At the r2SCAN+rVV10 level, orthorhombic HCl (hydrogen chloride) [Cmc21] shows a dNN(H–Cl) of 1.31 Å. According to DFT (r2SCAN), cubic PdCu4Au [F-43m] has a L* of 85, a CIELAB a* of -5, a CIELAB b* of 4 and a C*ab of 7.